{"formula": "monoclinic ZnBF5", "sg": "C2/c", "case": "Bi-on-Zn substitution (BiZn), 1-in-4 replacement", "xc": "DFT-HSE06", "mean distance between the dopant and its 2 nearest neighbours [angstrom]": 2.241, "relative change in volume per atom [%]": 10.70}